At the r2SCAN level, cubic Ag2 O7 Ru2 in Fd-3m shows a CIE 1976 lightness of 73, a color coordinate a* of -3, a colour coordinate b* of 16 and a C* of 16.

According to r2SCAN, cubic Au1 La4 Pd12 in Im-3m has a CIE 1976 lightness of 75, a color coordinate a* of -2, a colour coordinate b* of -3 and a C* of 3.

At the r²SCAN+rVV10 level, monoclinic Ge2 La6 S3 Se1 in C2/m shows a CIE 1976 lightness of 60, a color coordinate a* of 4, a colour coordinate b* of 1 and a C* of 4.

According to r2SCAN, tetragonal Al3 La1 Y2 in P4/mmm has a CIE 1976 lightness of 83, a color coordinate a* of -1, a colour coordinate b* of 2 and a C* of 2.